Calculations on amorphous Zr55Hf21Ti15La9 oxide with r2SCAN (remark: a learned potential made the glass) yield a static dielectric constant of 21.894. Calculations on a F-on-Se substitution in BiInSe₃ (R3m, #160) (Wyckoff 3a (0, 0, 0.82), at the chemical potential limit that most favors the defect) with r²SCAN+rVV10 with HSE06 band edges yield a formation energy with Fermi level in mid gap of 0.51 eV. Calculations on ordered LaMg₀.₅Zn₁.₅Au₂ (P4̄m2, #115) with r2SCAN yield a volume of 21.2 Å³/atom. With r2SCAN, we obtain for Hf₃MnRu₄ (P4/mmm, #123) a sizes of spin moments (with spin-orbit coupling, Mn) of 3.85 μB. With r2SCAN, we obtain for LiCuPuSe₃ (Cmcm, #63) a field gradient Vzz (Li) of 0.046 ×10²¹ V/m², a field gradient's asymmetry (Li) of 0.79, a quadrupole coupling size (Li) of 0.044 MHz, a highest NQR line (Li) of 0.024 MHz, a field gradient Vzz (Cu) of 0.21 ×10²¹ V/m² and a field gradient's asymmetry (Cu) of 0.29. Calculations on ordered W₀.₅Mo₀.₅Te₂ (Cm, #8) (temperature: 600, bands: hse06, carriers: holes, doping: 19) with AMSET without the carriers' screening of phonons (r²SCAN's bands fitted to HSE06's, with spin-orbit coupling) yield a Seebeck coefficient with 10¹⁹ holes per cm³ at 600 K by AMSET of 394 μV/K, a peak power factor with holes at 600 K by AMSET of 24.1 μW/(cm K²), a peak power factor with holes at 600 K by AMSET along the best axis of 39.1 μW/(cm K²), a ratio of the best axis's peak power factor with holes at 600 K by AMSET to the worst axis's at that doping of 38.6 and a peak figure of merit with holes at 600 K for an assumed lattice of 1.14. With r²SCAN+rVV10 shifted to the HSE06 gap, we obtain for K₄SmHo₃Se₈ (R3̄m, #166) a refractive index at long wavelengths of 2.29, an electronic permittivity of 5.23, a refractive index at 589 nm of 2.43, a birefringence at long wavelengths of 0.127, a birefringence at 589 nm of 0.177 and an onset of direct absorption at 1 per μm of 3.43 eV. Calculations on InGa₅Sn (P4/mmm, #123) with r2SCAN yield a unscreened plasma energy of free electrons of 8.94 eV, a least unscreened plasma energy over polarisations of 8.86 eV, a lowest plasmon of 13.08 eV, a plasmonic quality −ε1/ε2 at 633 nm of 1.9, a sunlight absorbed by an opaque piece of 12 % and a daylight through a 10 nm film of 10 %.